DFT results

When K on Ba's site in Ba2GaNbO6 (Fm-3m) (in the growth that favours it most) is calculated with r2SCAN with HSE06 band edges, the E_f(q = +1, EF = E_VBM) is 1.86 eV, the E_f(q = 0, EF = E_VBM) is 1.91 eV and the E_f(q = -1, EF = E_VBM) is 2.42 eV.

When Nd on Hg's site in Cu2HgSiSe4 (Pmn21) (in the growth that favours it most) is calculated with r2SCAN with HSE06 band edges, the E_f(q = +1, EF = E_VBM) is 0.74 eV and the E_f(q = 0, EF = E_VBM) is 1.78 eV.

When a native selenium interstitial (Se_i) in cinnabar-type HgSe (under the most favorable growth conditions for the defect) is calculated with r2SCAN+rVV10 with HSE06 band edges, the E_f(q = +2, EF = E_VBM) is 0.71 eV, the E_f(q = +1, EF = E_VBM) is 0.88 eV and the E_f(q = 0, EF = E_VBM) is 1.27 eV.

When calcium-site lanthanum (LaCa) in Ca4TiN4 (P-1) (2i site, fractional coordinates 0.26, 0.77, 0.52, growth regime where this defect forms most readily) is calculated with r2SCAN with HSE06 band edges (remark: further charges may be stable), the E_f(q = 0, EF = E_VBM) is 0.36 eV.

When phosphorus-site sulfur (SP) in AlSiP (P3m1) (1b position, (x, y, z) = (1/3, 2/3, 0.09), growth chemical potentials giving the defect its lowest E_form) is calculated with r2SCAN with HSE06 band edges, the E_f(q = +1, EF = E_VBM) is -0.73 eV and the E_f(q = 0, EF = E_VBM) is 0.88 eV.

We ran r2SCAN+rVV10 with HSE06 band edges on N on Te's site in MgBe2Te3 (Cc) (site 4a at 0.36 0.4 0.1, in the growth that favours it most) and found that its E_f(q = 0, EF = E_VBM) is 2.99 eV and its E_f(q = -1, EF = E_VBM) is 3.08 eV.

When a phosphorus vacancy defect (VP) in AgGeSiP3 (Cm) (under growth conditions most conducive to the defect, on the 2a site at (0.5, 0, 0.29)) is calculated with r2SCAN with HSE06 band edges, the E_f(q = 0, EF = E_VBM) is 0.48 eV, the E_f(q = -1, EF = E_VBM) is 0.53 eV and the E_f(q = -3, EF = E_VBM) is 1.60 eV.

When a native tellurium interstitial (Te_i) in ordered BeTe0.5Se0.5 (I-42d) (under the most favorable growth conditions for the defect) is calculated with r2SCAN with HSE06 band edges, the E_f(q = +2, EF = E_VBM) is 3.49 eV and the E_f(q = +1, EF = E_VBM) is 3.90 eV.

When a selenium-on-germanium antisite (SeGe) in K4GeSe4 (P-43n) (under growth conditions most conducive to the defect, on the 2a site at (0, 0, 0)) is calculated with r2SCAN+rVV10 with HSE06 band edges (remark: further charges may be stable), the E_f(q = +1, EF = E_VBM) is 0.52 eV, the E_f(q = 0, EF = E_VBM) is 1.19 eV, the E_f(q = -1, EF = E_VBM) is 3.54 eV and the E_f(q = -2, EF = E_VBM) is 6.21 eV.

We ran r2SCAN+rVV10 with HSE06 band edges on Te on I's site in alpha-BeI2 (Ibam) (in equilibrium with the phases into which the crystal would decompose) and found that its E_f(q = +1, EF = E_VBM) is 0.77 eV, its E_f(q = 0, EF = E_VBM) is 1.50 eV and its E_f(q = -1, EF = E_VBM) is 3.67 eV.

We ran r2SCAN+rVV10 with HSE06 band edges on selenium-site phosphorus (PSe) in SbSe2 (C2/m) (4i site, fractional coordinates 0.39, 0, 0.93, growth regime where this defect forms most readily) and found that its E_f(q = -1, EF = E_VBM) is 1.70 eV.

We ran r2SCAN with HSE06 band edges on oxygen-site nitrogen (NO) in Nb2MoO8 (P1) (under growth conditions most conducive to the defect, on the 1a site at (0.24, 0.58, 0.63)) (remark: further charges may be stable) and found that its E_f(q = +2, EF = E_VBM) is 1.41 eV, its E_f(q = +1, EF = E_VBM) is 3.14 eV, its E_f(q = 0, EF = E_VBM) is 4.61 eV and its E_f(q = -1, EF = E_VBM) is 5.88 eV.